* K$_2$NaAlO$_3$ in Cmme: DFT-HSE06 calculated band gap E$_g$ 4.76 eV
* NaInNpBr$_6$ in P-31c: r2SCAN+U Bader partial charge averaged over Na sites 0.88 e, Bader partial charge averaged over In sites 0.81 e, Bader partial charge averaged over Np sites 2.17 e, Bader partial charge averaged over Br sites -0.64 e
* MgSc2HfN4 in P2/m: DFT-r2SCAN energy separation between the two highest valence bands 0.00 eV
* AsBr2Cd3Cl in Pm, on the lattice of Cd3SbBr2Cl: DFT-r2SCAN wavenumber of the lowest-lying optical phonon at the Brillouin zone centre (negative if imaginary) 30.87 cm⁻¹